Simulation summary

LDA gives NaAuZn2Sn (#107) an average DOS within approximately ±0.2 eV of the Fermi level of 0.439 states/eV per atom.
optB86b-vdW predicts that Pt2Ni (#139) has an average DOS within approximately ±0.2 eV of the Fermi level of 1.496 states/eV per atom, a mean Fermi speed of 3.461 10⁵ m/s, a degree of spin polarisation around E_F of -33.95 % and a largest atomic spin magnetic moment of 0.770 Bohr magnetons.
optB88-vdW gives La2CdSi (#47) an average DOS within approximately ±0.2 eV of the Fermi level of 0.787 states/eV per atom.
r2SCAN+SOC predicts that ZrHf4Co (P4/mmm) (-2.4% uniaxial strain along [001]) has an average DOS within approximately ±0.2 eV of the Fermi level of 1.041 states/eV per atom.
HSE06 predicts that Ti3HfCN3 (#123) has an average DOS within approximately ±0.2 eV of the Fermi level of 0.294 states/eV per atom.
WC gives V2MoS4Se2 (#156) an average DOS within approximately ±0.2 eV of the Fermi level of 0.466 states/eV per atom, a degree of spin polarisation around E_F of -34.15 % and a largest atomic spin magnetic moment of 0.598 Bohr magnetons.
LAK predicts that Cu2Pt3 (#164) (fixed Cu2Al3 cell) has an average DOS within approximately ±0.2 eV of the Fermi level of 1.207 states/eV per atom.
SOGGA predicts that a (001) film of Ag4SnSe5 (about 8 Å thick) has an average DOS within approximately ±0.2 eV of the Fermi level of 0.561 states/eV per atom.
r²SCAN predicts that a (110) slab of Mg3La4Sc (#123) (5.5 Å thick film) has an average DOS within approximately ±0.2 eV of the Fermi level of 1.492 states/eV per atom.
HSE06 gives BaVNiP2 (I-4m2) (+1.6% biaxial strain in the (110) plane, other dimensions held) an average DOS within approximately ±0.2 eV of the Fermi level of 0.173 states/eV per atom, a degree of spin polarisation around E_F of 53.32 % and a largest atomic spin magnetic moment of 1.662 Bohr magnetons.
rev-vdW-DF2 predicts that Ir4Ni (#166) (-3% (0001) biaxial strain) has an average DOS within approximately ±0.2 eV of the Fermi level of 1.168 states/eV per atom.
r²SCAN predicts that a (001) surface slab of MgZrSb (~7 Å thick, indexed on the ordered crystal's axes, outermost Mg replaced by Lu) has an average DOS within approximately ±0.2 eV of the Fermi level of 0.814 states/eV per atom.
r²SCAN gives CoRh (#164) an average DOS within approximately ±0.2 eV of the Fermi level of 1.135 states/eV per atom, a mean Fermi speed of 3.323 10⁵ m/s, a degree of spin polarisation around E_F of -20.90 % and a largest atomic spin magnetic moment of 2.014 Bohr magnetons.
PBEsol predicts that AlRuGa (#47) has an average DOS within approximately ±0.2 eV of the Fermi level of 0.359 states/eV per atom, a mean Fermi speed of 8.200 10⁵ m/s, a modulus of rigidity (Hill average) of 75.15 GPa, a modulus of elasticity (Hill average) of 192.1 GPa, a direction-averaged Drude plasma frequency of 6.542 eV and a mean ρ_0 × λ over crystal directions of 10.09 10⁻¹⁶ Ω m².
HSE12s predicts that Ag3Cu2 (#139) has an average DOS within approximately ±0.2 eV of the Fermi level of 0.225 states/eV per atom.
HSE06 gives a (0001) slab of Zn4Al3 (#176) (11.5 Å thick film) (remark: doubtful) an average DOS within approximately ±0.2 eV of the Fermi level of 0.310 states/eV per atom.
vdW-DF2 predicts that Zr2PdH2 (#139) has an average DOS within approximately ±0.2 eV of the Fermi level of 0.752 states/eV per atom.
OFR2 predicts that V3PbC (#63) (under 4 GPa) has an average DOS within approximately ±0.2 eV of the Fermi level of 0.637 states/eV per atom.
r2SCAN+rVV10 gives SiTe (#194) an average DOS within approximately ±0.2 eV of the Fermi level of 0.326 states/eV per atom, a mean Fermi speed of 7.318 10⁵ m/s and a relative energy E_rel (reference: Cmc21 structure) of 382.3 meV atom⁻¹.
r2SCAN+rVV10 gives Ti2ReS3Se3 (Cm) (on the lattice of Hf2ReS3Se3) an average DOS within approximately ±0.2 eV of the Fermi level of 0.242 states/eV per atom.
AM05 predicts that HfWTi2Si4 (#6) (fixed HfZrTi2Si4 cell) has an average DOS within approximately ±0.2 eV of the Fermi level of 0.556 states/eV per atom.
WC gives Sr3LaSe4 (#65) an average DOS within approximately ±0.2 eV of the Fermi level of 0.295 states/eV per atom.
HSE06 predicts that a (001) slab of WMo6 (#139) (11.0 Å thick film) has an average DOS within approximately ±0.2 eV of the Fermi level of 0.706 states/eV per atom.
HSE06 gives Mn2B3 (#63) (ISPIN = 1) an average DOS within approximately ±0.2 eV of the Fermi level of 0.336 states/eV per atom.